Calculated properties

MgPt2Ga [I4/mmm]; GGA-PBEsol; ρ × λ (directional average): 12.12 10⁻¹⁶ Ω m²; product of resistivity and electron mean free path in the ab plane: 20.42 10⁻¹⁶ Ω m²; (ρλ)_c: 6.685 10⁻¹⁶ Ω m²; ν (Hill average): 0.341; longitudinal sound velocity vl (polycrystalline): 4.319 km s⁻¹; polycrystalline shear wave velocity: 2.123 km s⁻¹